Computed values

compound; symmetry; theory; result
rhombohedral LaCl2Br; R-3m; PET-MAD-S 1.6+D3(BJ) (machine-learned potential); "cell volume (hexagonal axes) 652.2 Å³; number of atoms in the cell 24"
tetragonal Pt3Ir5; P4/mmm; r²SCAN; cell volume (Z = 1) 117.0 Å³
spinel Cr2CdS4; -; r²SCAN; "unit-cell volume (56 atoms) 1088 Å³; volume per atom 19.42 Å³"
LaBiO2Te; P4/nmm; r2SCAN+rVV10; "unit cell volume 209.7 Å³; number of atoms in the cell 10"
Co6HfTaTiSi6; Fmm2; PBEsol; "unit cell volume 756.3 Å³; number of atoms in the cell 60"
triclinic Re3Te4Br; P-1; r2SCAN+rVV10; "unit cell volume 423.7 Å³; number of formula units Z 2"
Bi2Ga4O9; Pbam; HSE06; "cell volume V (Z = 2) 393.3 Å³; volume per atom 13.11 Å³"
tetragonal Ir3Y5; P4/ncc; r²SCAN; volume of the conventional unit cell (Z = 4) 756.5 Å³